r²SCAN gives EuRh2Si2 (space group I4/mmm, tetragonal) an energy above hull of 0.0 meV/atom, a cohesive energy of 5.55 eV/atom, a states at Fermi level of 0.53 per eV per atom, an unenhanced Sommerfeld coefficient of 6.20 mJ/(mol K²) and a density of 8.05 g/cm³.
r²SCAN predicts that FeNi2Pt6 (space group Fmmm, orthorhombic) has an energy above hull of 0.0 meV/atom, a cohesive energy of 5.56 eV/atom, a states at Fermi level of 0.54 per eV per atom, an unenhanced Sommerfeld coefficient of 11.52 mJ/(mol K²), a density of 17.69 g/cm³ and a formation energy with spin-orbit coupling of -0.205 eV/atom.
PBEsol+DMFT gives PdIn2Br4Cl2 (space group I4/mmm, tetragonal) an electronic heat capacity coefficient γ of 2.151 mJ/(mol K²).
r²SCAN gives Cu5Zn8 with silver occupying 5 out of 10 copper sites a volume change on forming from the elements of -2.21 %, a heat of formation of -0.0760 eV/atom and an energy above competing phases of 0.0039 eV/atom.
PBEsol+DMFT predicts that Ru5Si (space group Cmmm, orthorhombic) has an electronic heat capacity coefficient γ of 17.184 mJ/(mol K²).
PBEsol+DMFT predicts that Y3CoZn2 (space group P4/mmm, tetragonal) (2 GPa) has an electronic heat capacity coefficient γ of 18.090 mJ/(mol K²).
r²SCAN predicts that TiPdPt14 (space group P4/mmm, tetragonal) has an energy above hull of 27 meV/atom, a cohesive energy of 5.77 eV/atom, a states at Fermi level of 1.30 per eV per atom, an unenhanced Sommerfeld coefficient of 49.0 mJ/(mol K²), a density of 19.7 g/cm³ and a formation energy with spin-orbit coupling of -0.247 eV/atom.
r²SCAN+rVV10 predicts that Pb2CdO2Br2 (space group C2/m) has a vibrational entropy (50 K) of 53.2 J/(mol K), a vibrational entropy (100 K) of 120.4 J/(mol K), a vibrational entropy (200 K) of 212.1 J/(mol K), a vibrational entropy (298 K) of 273.7 J/(mol K), a vibrational entropy (600 K) of 390.6 J/(mol K) and a vibrational entropy (1000 K) of 478.1 J/(mol K).